Calculated properties

Within r2SCAN and PBEsol+U, Sm3FeAlS7 (space group P63) is found to have a maximum thickness-shear electromechanical coupling coefficient k² of 6.0 %, a max. e31,f (clamped film) of 0.65 C/m² and a maximum energy harvesting figure of merit of 2.5 GPa.
orthorhombic Hf<sub>3</sub>O<sub>3</sub>N<sub>2</sub> (space group Cmc2<sub>1</sub>, #36) was studied in DFT (r2SCAN), where its maximum thickness-shear electromechanical coupling coefficient k² equals 0.6 %, its max. e31,f (clamped film) equals 0.18 C/m² and its maximum energy harvesting figure of merit equals 0.19 GPa.